Within r²SCAN, A15 Mo3Al (Pm-3n) is found to have a ΔEf of -0.26 eV atom⁻¹.
NiHfSe4 (P2) was studied in r2SCAN+rVV10, where its ΔEf equals -0.89 eV atom⁻¹.
MgN₂SrZn (P-3m1) was studied in r²SCAN, where its ΔEf equals -0.68 eV atom⁻¹.
La₂Sn₃ (P4/mbm) was studied in r²SCAN, where its ΔEf equals -0.79 eV atom⁻¹.
ordered Rb₁.₅Na₀.₅AuP (Pm) was studied in r2SCAN+rVV10, where its ΔEf equals -0.52 eV atom⁻¹.
Bi₂Fr₂InNa (Ibam) was studied in r2SCAN+rVV10, where its ΔEf equals -0.53 eV atom⁻¹.
CoIrMnSi (F-43m) was studied in r²SCAN, where its ΔEf equals -0.56 eV atom⁻¹.
AuCo₂Th₂ (Cmmm) was studied in r²SCAN, where its ΔEf equals -0.34 eV atom⁻¹.
Within r2SCAN+U, Ra3Mo2O9 (R-3c) is found to have a ΔEf of -2.66 eV atom⁻¹.
LaPtIrP2 (I-4m2) was studied in PET-OMAD-S (machine-learned potential) (remark: doubtful: it relaxed to a cell whose proportions differ from the given one's by over 8%), where its ΔEf equals -0.92 eV atom⁻¹.
Within r²SCAN, BaCdF₈Zn₂ (P-1) is found to have a ΔEf of -2.90 eV atom⁻¹.
ordered Nb₀.₇₅Ta₀.₂₅Co (P4/mmm) was studied in WC (remark: doubtful: it includes the strain energy of another functional's geometry), where its ΔEf equals -0.06 eV atom⁻¹.
Bi₂O₅Sr₂ (Pnma) was studied in r2SCAN0, where its ΔEf equals -2.08 eV atom⁻¹.
Within GGA-PBEsol, InAl2P2Sb (Imm2) is found to have a ΔEf of -0.28 eV atom⁻¹.
Ag₂Cl₆CuMn (R3) was studied in r2SCAN+U+rVV10, where its ΔEf equals -0.88 eV atom⁻¹.
Within r²SCAN, As₃Be₂Sn (Cc) is found to have a ΔEf of -0.15 eV atom⁻¹.
GeReRhRu (F-43m) was studied in HSE06, where its ΔEf equals 0.31 eV atom⁻¹.
Ag₄In₂Mg (P6₃/mmc) was studied in r²SCAN, where its ΔEf equals -0.06 eV atom⁻¹.
Within SevenNet-l3i5 (machine-learned potential), Sr2La2CoRh (C2/m) (2 + 2 superlattice) is found to have a ΔEf of -0.29 eV atom⁻¹.
ordered W₀.₅Mo₀.₅S₂ (Pmma) was studied in rev-vdW-DF2, where its ΔEf equals -0.93 eV atom⁻¹.
Within LDA, ordered In₀.₈Al₀.₂Sb (I-4m2) (remark: doubtful: it includes the strain energy of another functional's geometry) is found to have a ΔEf of -0.08 eV atom⁻¹.
Within r2SCAN+rVV10, ordered Ga₀.₂Sc₀.₈N (R-3m) (remark: doubtful: it includes the strain energy of another functional's geometry) is found to have a ΔEf of -1.88 eV atom⁻¹.
MgNb2N4 (Cmcm) was studied in r²SCAN, where its ΔEf equals -1.06 eV atom⁻¹.
Al₂STe₂ (P6₁) was studied in r2SCAN+rVV10, where its ΔEf equals -0.72 eV atom⁻¹.
BiS₄SbTl₂ (Imma) was studied in r2SCAN+rVV10, where its ΔEf equals -0.41 eV atom⁻¹.
Mg₃Pb₂S₄Se (R3m) was studied in PET-MAD-S 1.6 (machine-learned potential), where its ΔEf equals -1.14 eV atom⁻¹.
Se₆Ti₂V (C2/m) was studied in r2SCAN+rVV10, where its ΔEf equals -1.14 eV atom⁻¹.
B₂BaGa₂O₇ (Cmcm) was studied in SevenNet-l3i5 (machine-learned potential), where its ΔEf equals -2.36 eV atom⁻¹.
AgSb₃ (P4/mmm) was studied in PBEsol+D3(BJ) (remark: doubtful: it includes the strain energy of another functional's geometry), where its ΔEf equals 0.17 eV atom⁻¹.
Within r2SCAN+U, Cu₂F₈GdK (I422) is found to have a ΔEf of -2.93 eV atom⁻¹.
Ca₂N₄RbRe (Pmn2₁) was studied in r²SCAN, where its ΔEf equals -0.89 eV atom⁻¹.
Within rVV10, Ge₂S₂Se₄Zr (C2) is found to have a ΔEf of -0.50 eV atom⁻¹.